Simulation summary

1. SnFe6Si (space group P4/mmm, No. 123), uniaxially strained by +1.2% along [110]: r²SCAN net magnetic moment 1.73 μB per atom
2. BeFe8B15 (space group P1, No. 1): r²SCAN (remark: the magnetic order is undecided) net magnetic moment 0.03 μB per atom